Calculated properties

compound; symmetry; theory; result
orthorhombic MnFeCo2Ni8; Fmm2; MACE-MPA-0 (machine-learned potential); "unit cell volume 536.3 Å³; number of formula units Z 4"
tetragonal TiTaNiGe5; P4/mmm; PBEsol; "unit cell volume 122.5 Å³; number of formula units Z 1; volume per atom 15.31 Å³"
monoclinic CdZn2PBr3; Pm; r²SCAN; unit cell volume (Z = 1) 194.6 Å³
orthorhombic YCo2Ni2Sn; Cmmm; HSEsol; unit cell volume (12 atoms) 185.6 Å³
Mg2Si; Fm-3m; r²SCAN; "unit cell volume 253.4 Å³; number of formula units Z 4"
tetragonal Cu2BeGeS4; I-4; r2SCANh; "unit cell volume 273.8 Å³; number of formula units Z 2"
tetragonal KMg2BiTe; I4mm; r2SCAN+rVV10; unit cell volume (Z = 2) 328.0 Å³
tetragonal Hf2TaRu; P4/mmm; MACE-MPA-0 (machine-learned potential); "unit cell volume 74.30 Å³; number of formula units Z 1"
monoclinic Cd2Al2Te5; C2; r²SCAN; unit cell volume (Z = 2) 603.7 Å³
triclinic AgPbF6; P-1; PBE; "unit cell volume 143.0 Å³; number of formula units Z 1"
TaAsO5; C2/c; PBEsol; unit cell volume (28 atoms) 386.3 Å³
rhombohedral LiInCl4; R-3m; PET-OMat-S+D3(BJ) (machine-learned potential); "unit cell volume (hexagonal axes) 403.8 Å³; number of formula units Z 3"
trigonal Ca(OH)2; P-3m1; HSE06; "unit cell volume 55.95 Å³; number of atoms in the cell 5"
rhombohedral BiBO3; R-3c; r²SCAN; "unit cell volume (hexagonal axes) 391.2 Å³; number of atoms in the cell 30"
tetragonal ZrCr2H4; I41/a; r²SCAN; "unit cell volume 242.5 Å³; number of formula units Z 4"
orthorhombic Tb2Rh3Sn5; Cmc21; r²SCAN; "unit cell volume (Z = 4) 840.8 Å³; volume per atom 21.02 Å³"
monoclinic ordered Hf0.5Ti0.5O2; P21/c; r²SCAN; "unit cell volume 137.4 Å³; number of atoms in the cell 12"
tetragonal CoNiAgAl3; I4/mmm; r²SCAN; "unit cell volume 313.5 Å³; number of atoms in the cell 24"
orthorhombic EuPdGe; Pnma; r²SCAN; "unit cell volume 249.7 Å³; number of atoms in the cell 12"
orthorhombic Mg4PdRh; Cmmm; PBEsol; unit cell volume (12 atoms) 207.7 Å³
tetragonal ordered AlP0.2As0.8; I-4m2; PET-MAD-S 1.6 (machine-learned potential); unit cell volume (20 atoms) 448.6 Å³
zinc blende TaC; -; PBEsol; unit cell volume (Z = 4) 110.0 Å³
TiAl; P2/m; r²SCAN; unit cell volume (6 atoms) 96.77 Å³
tetragonal TlAl2CAs; P4mm; LDA; "unit cell volume 97.54 Å³; number of formula units Z 1"
A15 Ta3Au; -; EAM (force field); unit cell volume (Z = 2) 151.6 Å³
monoclinic YThAsO2; C2/m; r2SCAN+rVV10; unit cell volume (20 atoms) 368.2 Å³
Hf5Se4; I4/m; r2SCAN+SOC; "unit cell volume 380.6 Å³; number of atoms in the cell 18"
wurtzite CdTe; P63mc; PET-MAD-S 1.6 (machine-learned potential); "unit cell volume 140.9 Å³; number of atoms in the cell 4; volume per atom 35.23 Å³"
triclinic Zn2Pb2BiAsSb2; P1; vdW-DF-C09; "unit cell volume (8 atoms) 254.3 Å³; volume per atom 31.78 Å³"
cubic WTc6Pt; Fm-3m; r2SCAN+rVV10; "unit cell volume 461.4 Å³; number of atoms in the cell 32"
BaIrSbO6; P312; r²SCAN; "unit cell volume 140.3 Å³; number of atoms in the cell 9"
SbNbO4; Pnna; PBE; unit cell volume (24 atoms) 342.7 Å³